## rhombohedral IrCo₃Ru [R3m, rhombohedral]
DFT-PBEsol results
unit cell volume (hexagonal axes, 15 atoms): 178.1 Å³
volume per atom: 11.88 Å³

## orthorhombic MnNi₆BeTe [Amm2, orthorhombic]
r²SCAN+rVV10 results
unit cell volume (Z = 4): 454.3 Å³

## hexagonal YbAgGe [P6̄2m, hexagonal]
DFT-PBEsol results
unit cell volume (9 atoms): 179.1 Å³

## monoclinic Ni₂AuAgPb₄ [P2/m, monoclinic]
PET-OMat-S (machine-learned potential) results
unit cell volume (8 atoms): 180.1 Å³

## orthorhombic RuCo₂NiRh₂Al₆ [Pmm2, orthorhombic]
r²SCAN+rVV10 results
unit cell volume: 147.8 Å³
number of atoms in the cell: 12
volume per atom: 12.31 Å³

## monoclinic K₂PbUBr₈ [P2/m, monoclinic]
r²SCAN+U results
unit cell volume: 476.4 Å³
number of atoms in the cell: 12
volume per atom: 39.70 Å³

## triclinic LiLa₈Ag₇O₁₆ [P1̄, triclinic]
r²SCANh results
unit cell volume (Z = 1): 613.4 Å³

## rhombohedral Li₃CoH₆ [R3̄, rhombohedral]
DFT-PBE results
unit cell volume (hexagonal axes, 60 atoms): 459.0 Å³

## orthorhombic Ga₄AlAs₂P₃ [Imm2, orthorhombic]
DFT-PBEsol results
unit cell volume (20 atoms): 422.8 Å³
volume per atom: 21.14 Å³

## cubic KPN₂ [Fd3̄m, cubic]
DFT-HSE06 results
unit cell volume (Z = 8): 405.3 Å³
volume per atom: 12.67 Å³

## CsMg4Sb3 [P4/mmm]
r²SCAN+rVV10 results
unit cell volume (8 atoms): 252.9 Å³

## tetragonal Bi₂OSe₂ [P4/nmm, tetragonal]
HSE06+D3 results
unit cell volume: 228.5 Å³
number of atoms in the cell: 10

## tetragonal KLiMn₅Cu₂As₅ [P4/nmm, tetragonal]
DFT-r2SCAN results
unit cell volume (Z = 2): 536.5 Å³

## tetragonal Lu₂CoGa₈ [P4/mmm, tetragonal]
DFT-r2SCAN results
unit cell volume (11 atoms): 186.3 Å³

## Ni4CuAgAl2 [Cmmm]
HISS results
unit cell volume (16 atoms): 191.4 Å³

## MgZnSnGeO6 [R3]
DFT-PBEsol results
unit cell volume (hexagonal axes): 319.5 Å³
number of atoms in the cell: 30
volume per atom: 10.65 Å³

## tetragonal Ta₄CoSi [I422, tetragonal]
DFT (LDA) results
unit cell volume: 182.4 Å³
number of formula units Z: 2
volume per atom: 15.20 Å³

## TaTi3V2Cu2 [Pmm2]
DFT-PBEsol results
unit cell volume (8 atoms): 114.3 Å³

## tetragonal B₂SbP [P4̄m2, tetragonal]
DFT-PBEsol results
unit cell volume (4 atoms): 57.95 Å³

## orthorhombic CoIrGe₂ [Pmn2₁, orthorhombic]
DFT-HSE06 results
remark: doubtful: it relaxed to a cell whose proportions differ from the given one's by over 8%
unit cell volume (8 atoms): 111.7 Å³

## monoclinic Hf₆C₃O₂ [C2/m, monoclinic]
HSE12s results
unit cell volume (22 atoms): 289.2 Å³

## tetragonal Cu₂Ag [P4/nmm, tetragonal]
AM05 results
unit cell volume (6 atoms): 82.35 Å³

## tetragonal Sr₂Pt₄AgAs₃ [P4̄m2, tetragonal]
N12 results
unit cell volume: 197.0 Å³
number of formula units Z: 1

## monoclinic Mo₂OS₃ [Cm, monoclinic]
DFT-r2SCAN results
unit cell volume: 429.1 Å³
number of formula units Z: 4